DFT results

Formula; Space group; Functional; Im ε_inter at ħω = 0.5 eV; Im ε_inter at ħω = 0.75 eV; Im ε_inter at ħω = 1 eV; Im ε_inter at ħω = 1.25 eV; Im ε_inter at ħω = 1.5 eV; Im ε_inter at ħω = 2 eV
PtPd5Sb2; Pbam, no. 55; r2SCAN; 39; 19; 15; 13; 22; 39
Sc3Ag2Zn3; P-62m; r2SCAN; 77; 55; 28; 22; 20; 16